Simulation summary

According to r²SCAN+rVV10, Pu2LaCs3S6 (space group C2/m) has a Pu-site μ_spin magnitude (incl. SOC) of 4.57 μ_B and a net spin moment with SOC of 9.71 μB per formula unit. According to r²SCAN+rVV10, ThAgLi2Cl8 (space group P-1) has an Ag-site μ_spin magnitude (incl. SOC) of 0.36 μ_B. At the r²SCAN+U level, OsFeO4 (space group I41md) shows a Fe-site μ_spin magnitude (incl. SOC) of 3.90 μ_B and an Os-site μ_spin magnitude (incl. SOC) of 1.07 μ_B. According to r2SCAN, RhMnSb (space group F-43m) has a Mn-site μ_spin magnitude (incl. SOC) of 3.94 μ_B and a net spin moment with SOC of 3.69 μB per formula unit. At the r2SCAN level, Na3YPu2S6 (space group C2/m) shows a Pu-site μ_spin magnitude (incl. SOC) of 4.56 μ_B and a net spin moment with SOC of 9.71 μB per formula unit. At the r²SCAN+rVV10 level, MnNa2Te3 (space group C2/m) shows a Mn-site μ_spin magnitude (incl. SOC) of 3.73 μ_B, a Te-site μ_spin magnitude (incl. SOC) of 0.16 μ_B and a net spin moment with SOC of 3.08 μB per formula unit. According to r²SCAN+rVV10, TiCuBi2S5 (space group Cmc21) has a Ti-site μ_spin magnitude (incl. SOC) of 0.08 μ_B and a net spin moment with SOC of 0.11 μB per formula unit. According to r²SCAN+U+rVV10, Mn2TlNaI8 (space group P-3) has a Mn-site μ_spin magnitude (incl. SOC) of 4.36 μ_B and a net spin moment with SOC of 8.19 μB per formula unit. According to r²SCAN+rVV10, BiEu4I5 (space group C2/m) has a Eu-site μ_spin magnitude (incl. SOC) of 6.91 μ_B. At the r2SCAN level, Au2CoLa8 (space group C2/m) shows a Co-site μ_spin magnitude (incl. SOC) of 1.58 μ_B. At the r²SCAN+rVV10 level, NpRbCl2F6 (space group Immm) shows a Np-site μ_spin magnitude (incl. SOC) of 1.63 μ_B and a net spin moment with SOC of 1.87 μB per formula unit. According to r²SCAN+rVV10, PuI2Br6 (space group C2/c) has a Pu-site μ_spin magnitude (incl. SOC) of 3.84 μ_B and a net spin moment with SOC of 3.88 μB per formula unit. According to r²SCAN+U, TcNiBi2O6 (space group P21/c) has a Ni-site μ_spin magnitude (incl. SOC) of 1.68 μ_B, a Tc-site μ_spin magnitude (incl. SOC) of 1.65 μ_B and a net spin moment with SOC of 0.98 μB per formula unit. At the r²SCAN+rVV10 level, MnNiTe2 (space group P21/c) shows a Ni-site μ_spin magnitude (incl. SOC) of 0.34 μ_B, a Mn-site μ_spin magnitude (incl. SOC) of 3.85 μ_B and a net spin moment with SOC of 3.21 μB per formula unit. At the r²SCAN+U+rVV10 level, Sn2MnSrBr8 (space group P2/m) shows a Mn-site μ_spin magnitude (incl. SOC) of 4.56 μ_B. According to r²SCAN+rVV10, UBiBa2S6 (space group C2/m) has a U-site μ_spin magnitude (incl. SOC) of 1.10 μ_B. According to r2SCAN, AlAu2EuSi (space group P4/nmm) has a Eu-site μ_spin magnitude (incl. SOC) of 6.72 μ_B. At the r²SCAN+U level, NpNa2O3 (space group C2/m) shows a Np-site μ_spin magnitude (incl. SOC) of 2.49 μ_B and a net spin moment with SOC of 2.86 μB per formula unit. At the r2SCAN level, FeW4V5 (space group P4/mmm) shows a Fe-site μ_spin magnitude (incl. SOC) of 2.40 μ_B and a net spin moment with SOC of 0.32 μB per formula unit. At the r2SCAN level, ZnTaTi2 (space group P4/mmm) shows a Ti-site μ_spin magnitude (incl. SOC) of 0.64 μ_B and a net spin moment with SOC of 1.48 μB per formula unit. At the r2SCAN level, TiAu2Zn3 (space group C2/m) shows a Ti-site μ_spin magnitude (incl. SOC) of 0.75 μ_B.